Within MGGAC, the AlAuTi(110) surface (I4mm) (film 10.4 angstroms in thickness) is found to have a WF of 4.40 eV.

the BaGePRh<sub>2</sub>(101) surface (I4mm) (P termination above Rh) was studied in r2SCAN meta-GGA, where its WF equals 4.24 eV.